Li2O(111) on a MgNb2O6(100) substrate by r2SCAN+rVV10 → work of separation 1.77 J m-2, shortest nearest-neighbour distance across the interface 1.82 Å, interface dipole 0.0196 eV
BAs(110) on a TbN(100) substrate, fit 2 by r2SCAN+rVV10 → work of separation 0.674 J m-2, shortest nearest-neighbour distance across the interface 3.00 Å, interface dipole 0.987 eV
Bi(0001) on Ta2O5(111) (B-type pentoxide structure) by r2SCAN+rVV10 (remark: this method failed a lab check: a work of adhesion's change between two substrates) → work of separation 0.33 J m-2, min(W_sep, 2γ_metal) 0.33 J m-2
Sn(100) on a Ca4Sb2O(001) substrate by r2SCAN+rVV10 (remark: this method failed a lab check: work of separation) → work of separation 0.729 J m-2
SiSe2(010) on a RbSmO2(0001) substrate by r2SCAN+rVV10 → work of separation 0.18 J m-2, shortest nearest-neighbour distance across the interface 3.67 Å, interface dipole 1.99 eV
TaO2(100) on a Nb2AlC(0001) substrate by r2SCAN+rVV10 → work of separation 3.01 J m-2, shortest nearest-neighbour distance across the interface 2.07 Å, work function difference (film minus the substrate) -0.09 eV
cubic SrZrO3(100) on a KBr(100) substrate by r2SCAN+rVV10 → work of separation 0.45 J m-2, shortest nearest-neighbour distance across the interface 2.67 Å, interface dipole 0.21 eV
Ti(0001) on SiC(11−20) (4H structure) by r2SCAN+rVV10 (remark: this method failed its lab check) → work of separation 4.43 J m-2, min(W_sep, 2γ_metal) 4.43 J m-2, θc 33 degrees
Ru2Si(001) on a SnO2(110) substrate by r2SCAN+rVV10 (remark: this method failed a lab check: work of separation) → work of separation 2.02 J m-2
P4/mmm TiAlN2(001) [rock salt (100)] on Fm-3m PbF2(111) by r2SCAN+rVV10 (remark: this method failed a lab check: work of separation) → work of separation 1.70 J m-2
ThRh3(111) on a Cr2AlC(0001) substrate by r2SCAN+rVV10 → work of separation 4.78 J m-2, shortest nearest-neighbour distance across the interface 2.60 Å, work function difference (film minus the substrate) -0.849 eV
hexagonal La(0001) on a Mg(0001) substrate by r2SCAN+rVV10 → work of separation 1.65 J m-2, shortest nearest-neighbour distance across the interface 3.21 Å, work function difference (film minus the substrate) -0.464 eV
Fm-3m Ag(111) on Pnma ScAlO3(100), fit 3 by r2SCAN+rVV10 (remark: this method failed a lab check: work of separation) → work of separation 0.954 J m-2
hexagonal La(0001) on a GaAs(110) substrate by r2SCAN+rVV10 (remark: this method failed a lab check: work of separation) → work of separation 2.15 J m-2
CaO2H2(0001) on a PbZrO3(011) substrate by r2SCAN+rVV10 → work of separation 0.659 J m-2, shortest nearest-neighbour distance across the interface 1.76 Å, interface dipole -2.27 eV
tetragonal HfO2(001) on a Ba2ZnSb2(010) substrate by r2SCAN+rVV10 → work of separation 0.879 J m-2, shortest nearest-neighbour distance across the interface 2.71 Å, interface dipole 1.53 eV
LaYO3(001) on a cubic ZrO2(110) substrate by r2SCAN+rVV10 → work of separation 2.50 J m-2, shortest nearest-neighbour distance across the interface 2.05 Å, interface dipole -1.23 eV
Sc2O3(100) on a tetragonal HfO2(001) substrate, fit 2 by r2SCAN+rVV10 → work of separation 1.83 J m-2, shortest nearest-neighbour distance across the interface 2.10 Å, interface dipole -0.386 eV
P-3m1 SrZn2P2(0001) on Pnma La2TiO5(001) by r2SCAN+rVV10 → work of separation 0.941 J m-2, shortest nearest-neighbour distance across the interface 1.91 Å, interface dipole 1.85 eV
MnPt(001) on an YPt3(110) substrate, fit 2 by r2SCAN+rVV10 → work of separation 4.20 J m-2, shortest nearest-neighbour distance across the interface 2.40 Å, work function difference (film minus the substrate) -0.372 eV
ZrC(001)/Cu(111) interface by r2SCAN+rVV10 → work of separation 2.39 J m-2, min(W_sep, 2γ_metal) 2.39 J m-2, θc 73 degrees, film–substrate separation 2.10 Å
P2/c NiWO4(010) on R-3 NiTiO3(0001) by r2SCAN+rVV10 → work of separation 0.91 J m-2, shortest nearest-neighbour distance across the interface 2.00 Å, interface dipole 0.19 eV
rhombohedral LaAlO3(01-12) on a SnSb2Te4(0001) substrate by r2SCAN+rVV10 → work of separation 0.461 J m-2, shortest nearest-neighbour distance across the interface 2.04 Å
P-4m2 CdZnTe2(100) [zincblende (110)] on R-3m Sb2Te3(0001) by r2SCAN+rVV10 → work of separation 0.201 J m-2, shortest nearest-neighbour distance across the interface 3.26 Å, interface dipole 0.161 eV
ScPd3(100) on a CoSi(100) substrate by r2SCAN+rVV10 → work of separation 3.40 J m-2, shortest nearest-neighbour distance across the interface 2.26 Å, work function difference (film minus the substrate) 0.159 eV
Se(10-10) on a SrSiO3(11-1) substrate by r2SCAN+rVV10 → work of separation 0.26 J m-2, shortest nearest-neighbour distance across the interface 2.47 Å, interface dipole -0.04 eV
P-421c Pd4S(001) on P-3m1 Ge2Sb2Te5(0001) by r2SCAN+rVV10 (remark: this method failed a lab check: work of separation) → work of separation 1.81 J m-2
AlP(110) on a La2Hf2O7(110) substrate by r2SCAN+rVV10 → work of separation 1.18 J m-2, shortest nearest-neighbour distance across the interface 1.78 Å, interface dipole 1.69 eV
Ir(100) on a monoclinic Ga2O3(100) substrate by r2SCAN+rVV10 (remark: this method failed a lab check: work of separation) → work of separation 1.12 J m-2
P6322 Ni3N(10-11) on P42/mnm SnO2(101) by r2SCAN+rVV10 (remark: this method failed a lab check: work of separation) → work of separation 2.42 J m-2
LaRh(010) on a bcc W(110) substrate by r2SCAN+rVV10 → work of separation 2.80 J m-2, shortest nearest-neighbour distance across the interface 2.52 Å, work function difference (film minus the substrate) -2.16 eV
tetragonal GeO2(110) on an AlInN2(010) [wurtzite (10-10)] substrate by r2SCAN+rVV10 → work of separation 0.677 J m-2, shortest nearest-neighbour distance across the interface 2.20 Å, interface dipole 0.303 eV